Computed values

formula & space group & functional & result \\
\hline
AuOSSb & P2$_{1}$ & DFT-r2SCAN & electrons per atom (filled shells, O 2p) 5.0; band centre from the valence band top (filled shells, O 2p) -3.66 eV; electrons per atom (filled shells, S 3p) 4.6; band centre from the valence band top (filled shells, S 3p) -3.13 eV \\
Ca3BCNBr2 & Pnma & DFT-r2SCAN & electrons per atom (filled shells, B 2p) 2.1; band centre from the valence band top (filled shells, B 2p) -4.08 eV; electrons per atom (filled shells, C 2p) 4.0; band centre from the valence band top (filled shells, C 2p) -1.26 eV; electrons per atom (filled shells, N 2p) 4.5; band centre from the valence band top (filled shells, N 2p) -2.67 eV \\
SbSc$_{4}$Si & C2/c & DFT-r2SCAN & electrons per atom (filled shells, Sb 5p) 4.0; band centre from the Fermi level (filled shells, Sb 5p) -3.40 eV \\
Ca2Pt4CuSn3 & P-4m2 & DFT-r2SCAN & electrons per atom (filled shells, Pt 5d) 9.2; band centre from the Fermi level (filled shells, Pt 5d) -3.61 eV; electrons per atom (filled shells, Cu 3d) 9.8; band centre from the Fermi level (filled shells, Cu 3d) -2.58 eV; electrons per atom (filled shells, Sn 5s) 1.5; band centre from the Fermi level (filled shells, Sn 5s) -8.09 eV \\
Ag$_{2}$Ca$_{3}$Sn$_{3}$ & Cmcm & DFT-r2SCAN & electrons per atom (filled shells, Ag 4d) 9.8; band centre from the Fermi level (filled shells, Ag 4d) -5.06 eV; electrons per atom (filled shells, Sn 5s) 1.6; band centre from the Fermi level (filled shells, Sn 5s) -7.22 eV; electrons per atom (filled shells, Sn 5p) 3.7; band centre from the Fermi level (filled shells, Sn 5p) -1.96 eV \\
Y2RhCuGa4 & Amm2 & DFT-r2SCAN & electrons per atom (filled shells, Ga 4s) 1.1; band centre from the Fermi level (filled shells, Ga 4s) -6.67 eV; electrons per atom (filled shells, Ga 4p) 2.3; band centre from the Fermi level (filled shells, Ga 4p) -2.90 eV \\
S$_{3}$VY & Pnma & DFT-r2SCAN & electrons per atom (filled shells, Y 4d) 1.8; electrons per atom (filled shells, V 3d) 3.6; band centre from the valence band top (filled shells, V 3d) -2.03 eV; electrons per atom (filled shells, S 3p) 4.7; band centre from the valence band top (filled shells, S 3p) -3.11 eV \\
Nb2NiS5 & C2/m & DFT-r2SCAN & electrons per atom (filled shells, Ni 3d) 8.7; band centre from the Fermi level (filled shells, Ni 3d) -1.82 eV; electrons per atom (filled shells, Nb 4d) 4.0; electrons per atom (filled shells, S 3p) 4.4; band centre from the Fermi level (filled shells, S 3p) -3.50 eV \\
Br$_{6}$ISV$_{3}$ & Cm & r²SCAN+U+rVV10 & electrons per atom (filled shells, V 3d) 3.5; band centre from the valence band top (filled shells, V 3d) -1.82 eV; electrons per atom (filled shells, S 3p) 4.6; band centre from the valence band top (filled shells, S 3p) -2.37 eV; electrons per atom (filled shells, I 5p) 5.2; band centre from the valence band top (filled shells, I 5p) -2.37 eV \\
AgZn6Ga5 & Pmmm & DFT-r2SCAN & electrons per atom (filled shells, Ga 4p) 2.7; band centre from the Fermi level (filled shells, Ga 4p) -3.93 eV \\
La$_{6}$P$_{2}$Sb$_{3}$Te & C2/m & r²SCAN+rVV10 & electrons per atom (filled shells, La 5d) 2.0; electrons per atom (filled shells, La 4f) 0.2; band centre from the Fermi level (filled shells, La 4f) -1.83 eV; electrons per atom (filled shells, Sb 5s) 1.5; band centre from the Fermi level (filled shells, Sb 5s) -8.83 eV; electrons per atom (filled shells, Sb 5p) 3.7 \\
F$_{6}$K$_{2}$NaTi & Immm & r²SCAN+U & electrons per atom (filled shells, K 3p) 6.0; band centre from the valence band top (filled shells, K 3p) -14.28 eV; electrons per atom (filled shells, Ti 3d) 2.0; band centre from the valence band top (filled shells, Ti 3d) -3.86 eV; electrons per atom (filled shells, F 2p) 5.7; band centre from the valence band top (filled shells, F 2p) -5.77 eV \\
ScFePt6 & P4/mmm & DFT-r2SCAN & electrons per atom (filled shells, Sc 3d) 1.9; band centre from the Fermi level (filled shells, Sc 3d) -3.16 eV; electrons per atom (filled shells, Fe 3d) 6.3; band centre from the Fermi level (filled shells, Fe 3d) -4.31 eV; electrons per atom (filled shells, Pt 5d) 9.0; band centre from the Fermi level (filled shells, Pt 5d) -3.53 eV \\
F$_{6}$LiPbTl & P312 & DFT-r2SCAN & electrons per atom (filled shells, Pb 6p) 0.6; band centre from the valence band top (filled shells, Pb 6p) -3.23 eV; electrons per atom (filled shells, F 2p) 5.6; band centre from the valence band top (filled shells, F 2p) -2.62 eV \\
GaSnY$_{4}$ & C2/c & DFT-r2SCAN & electrons per atom (filled shells, Sn 5s) 1.4; band centre from the Fermi level (filled shells, Sn 5s) -7.47 eV; electrons per atom (filled shells, Sn 5p) 3.2; band centre from the Fermi level (filled shells, Sn 5p) -2.13 eV \\
sodium cobalt selenide Na2CoSe2 & Ibam, no. 72 & DFT-r2SCAN & electrons per atom (filled shells, Co 3d) 7.5; band centre from the valence band top (filled shells, Co 3d) -2.42 eV; electrons per atom (filled shells, Se 4p) 5.1; band centre from the valence band top (filled shells, Se 4p) -2.54 eV \\
Mg6Ir2Cu & P-3m1 & DFT-r2SCAN & electrons per atom (filled shells, Ir 5d) 8.8; band centre from the Fermi level (filled shells, Ir 5d) -2.36 eV; electrons per atom (filled shells, Cu 3d) 9.9; band centre from the Fermi level (filled shells, Cu 3d) -3.34 eV \\
FeNiGaAl & F-43m & DFT-r2SCAN & electrons per atom (filled shells, Fe 3d) 7.0; band centre from the Fermi level (filled shells, Fe 3d) -1.75 eV; electrons per atom (filled shells, Ni 3d) 8.9; band centre from the Fermi level (filled shells, Ni 3d) -2.19 eV; electrons per atom (filled shells, Ga 4s) 1.1; band centre from the Fermi level (filled shells, Ga 4s) -7.73 eV \\
BaCa2BiAs & P4mm & r²SCAN+rVV10 & electrons per atom (filled shells, Ba 5p) 6.0; band centre from the valence band top (filled shells, Ba 5p) -13.34 eV; electrons per atom (filled shells, Bi 6s) 1.8; band centre from the valence band top (filled shells, Bi 6s) -9.16 eV; electrons per atom (filled shells, Bi 6p) 4.9; band centre from the valence band top (filled shells, Bi 6p) -0.56 eV \\
CoAl2 & Fddd & DFT-r2SCAN & electrons per atom (filled shells, Co 3d) 8.1; band centre from the Fermi level (filled shells, Co 3d) -1.78 eV; electrons per atom (filled shells, Al 3p) 2.1; band centre from the Fermi level (filled shells, Al 3p) -4.05 eV \\
Rb2RuF8 & C2/m & DFT-r2SCAN & electrons per atom (filled shells, Rb 4p) 6.0; band centre from the valence band top (filled shells, Rb 4p) -7.16 eV; electrons per atom (filled shells, Ru 4d) 5.2; band centre from the valence band top (filled shells, Ru 4d) -4.28 eV; electrons per atom (filled shells, F 2p) 5.5; band centre from the valence band top (filled shells, F 2p) -2.46 eV \\
Cu$_{7}$IrZn$_{4}$ & P$\bar{1}$ & DFT-r2SCAN & electrons per atom (filled shells, Ir 5d) 8.5; band centre from the Fermi level (filled shells, Ir 5d) -2.72 eV; electrons per atom (filled shells, Cu 3d) 9.8; band centre from the Fermi level (filled shells, Cu 3d) -3.19 eV; electrons per atom (filled shells, Zn 3d) 10; band centre from the Fermi level (filled shells, Zn 3d) -7.78 eV \\
CrNdO$_{6}$Te & P$\bar{3}$1c & r²SCAN+U & electrons per atom (filled shells, Nd 5d) 1.0; band centre from the valence band top (filled shells, Nd 5d) -3.73 eV; electrons per atom (filled shells, Cr 3d) 4.1; band centre from the valence band top (filled shells, Cr 3d) -1.90 eV; electrons per atom (filled shells, Te 5s) 0.7; band centre from the valence band top (filled shells, Te 5s) -9.85 eV \\
CoGa$_{2}$LaZn & P4/mmm & DFT-r2SCAN & electrons per atom (filled shells, La 5d) 2.5; band centre from the Fermi level (filled shells, La 5d) -2.49 eV; electrons per atom (filled shells, La 4f) 0.1; band centre from the Fermi level (filled shells, La 4f) -1.93 eV; electrons per atom (filled shells, Co 3d) 8.0; band centre from the Fermi level (filled shells, Co 3d) -2.31 eV \\
AuCuRhZn & Pmmm & DFT-r2SCAN & electrons per atom (filled shells, Rh 4d) 8.7; band centre from the Fermi level (filled shells, Rh 4d) -1.87 eV; electrons per atom (filled shells, Cu 3d) 9.8; band centre from the Fermi level (filled shells, Cu 3d) -2.32 eV; electrons per atom (filled shells, Au 5d) 9.7; band centre from the Fermi level (filled shells, Au 5d) -4.83 eV \\
Ag$_{2}$Ir$_{2}$La$_{5}$ & Cmce & DFT-r2SCAN & electrons per atom (filled shells, La 5d) 2.2; band centre from the Fermi level (filled shells, La 5d) -2.08 eV; electrons per atom (filled shells, La 4f) 0.2; band centre from the Fermi level (filled shells, La 4f) -1.96 eV; electrons per atom (filled shells, Ir 5d) 8.0; band centre from the Fermi level (filled shells, Ir 5d) -2.66 eV \\
C$_{15}$H$_{15}$Br$_{2}$NO$_{4}$ & P$\bar{1}$ & r²SCAN+rVV10 & electrons per atom (filled shells, N 2p) 3.2; band centre from the valence band top (filled shells, N 2p) -6.26 eV; electrons per atom (filled shells, Br 4p) 5.0; band centre from the valence band top (filled shells, Br 4p) -2.55 eV \\
Cu$_{2}$GaSc$_{2}$ & Immm & DFT-r2SCAN & electrons per atom (filled shells, Ga 4p) 3.1; band centre from the Fermi level (filled shells, Ga 4p) -2.66 eV \\
Nb$_{2}$PdRuSn$_{2}$ & I$\bar{4}$2d & DFT-r2SCAN & electrons per atom (filled shells, Sn 5s) 1.3; band centre from the valence band top (filled shells, Sn 5s) -7.61 eV; electrons per atom (filled shells, Sn 5p) 2.9; band centre from the valence band top (filled shells, Sn 5p) -2.56 eV \\
Br$_{5}$ClCs$_{2}$Ta & I4mm & r²SCAN+rVV10 & electrons per atom (filled shells, Cs 5p) 6.0; band centre from the valence band top (filled shells, Cs 5p) -8.65 eV; electrons per atom (filled shells, Ta 5d) 3.5; electrons per atom (filled shells, Br 4p) 5.5; band centre from the valence band top (filled shells, Br 4p) -3.57 eV; electrons per atom (filled shells, Cl 3p) 5.4 \\
CdCs$_{4}$Ge$_{2}$O$_{7}$ & P$\bar{1}$ & DFT-r2SCAN & electrons per atom (filled shells, Cs 5p) 5.9; band centre from the valence band top (filled shells, Cs 5p) -7.21 eV; electrons per atom (filled shells, Cd 4d) 9.9; band centre from the valence band top (filled shells, Cd 4d) -7.10 eV; electrons per atom (filled shells, Ge 4s) 0.6; band centre from the valence band top (filled shells, Ge 4s) -6.58 eV \\
CaCo$_{2}$Zn & R3m & DFT-r2SCAN & electrons per atom (filled shells, Co 3d) 8.0; band centre from the Fermi level (filled shells, Co 3d) -2.08 eV; electrons per atom (filled shells, Zn 3d) 10; band centre from the Fermi level (filled shells, Zn 3d) -7.34 eV \\